Simulation summary

When TlBr (cubic, Pm-3m) is measured, the band gap is 2.64 eV (4.2 K). HSE06 gives orthorhombic thallium(I) bromide (space group Cmcm) a calculated band-gap energy of 2.69 eV.

r2SCAN with HSE06 band edges gives Ga-site Sm in 2H-gallium phosphide (in the growth that favours it most) a defect formation energy ΔHD,q (q = 0, EF = EV) of 2.59 eV, a defect formation energy ΔHD,q (q = -1, EF = EV) of 5.14 eV and a defect formation energy ΔHD,q (q = -2, EF = EV) of 7.83 eV.